compound, space group, method, remark, result
Cs3RbCl4, Im-3m, LDA, -, volume of the unit cell 485.1 Å³; number of atoms in the cell 16; volume per atom 30.32 Å³
NaAu2Cl3, I4/mmm, r2SCAN, doubtful, volume of the unit cell (Z = 2) 298.5 Å³; volume per atom 24.87 Å³